Computed values

Calculations on ZrTa2N (P4/nmm) with DFT (r2SCAN) yield an rms Fermi velocity of 4.39 10⁵ m/s, an unscreened plasma frequency along a of 4.84 eV, a b-axis plasma frequency of 4.84 eV and a c-axis plasma energy ħω_p of 3.84 eV.

Calculations on orthorhombic Al6Cu6Mg (Immm) with DFT (r2SCAN) yield an rms Fermi velocity of 7.09 10⁵ m/s, an unscreened plasma frequency along a of 5.67 eV, a b-axis plasma frequency of 5.01 eV and a c-axis plasma energy ħω_p of 4.96 eV.

With DFT (r2SCAN), we obtain for B2 IrLu an rms Fermi velocity of 5.67 10⁵ m/s, an unscreened plasma frequency along a of 3.96 eV, a b-axis plasma frequency of 3.96 eV and a c-axis plasma energy ħω_p of 3.96 eV.

Calculations on FeCo2 (P4/mmm) with DFT (r2SCAN) yield an rms Fermi velocity of 5.31 10⁵ m/s, an unscreened plasma frequency along a of 6.81 eV, a b-axis plasma frequency of 6.81 eV and a c-axis plasma energy ħω_p of 7.07 eV.

With DFT (r2SCAN), we obtain for tetragonal Pt2NiTi (P4/mmm) an rms Fermi velocity of 5.10 10⁵ m/s, an unscreened plasma frequency along a of 2.67 eV, a b-axis plasma frequency of 2.67 eV and a c-axis plasma energy ħω_p of 2.35 eV.

Calculations on ZnTi2N MAX phase with DFT (r2SCAN) yield an rms Fermi velocity of 3.76 10⁵ m/s, an unscreened plasma frequency along a of 4.01 eV, a b-axis plasma frequency of 4.01 eV and a c-axis plasma energy ħω_p of 2.64 eV.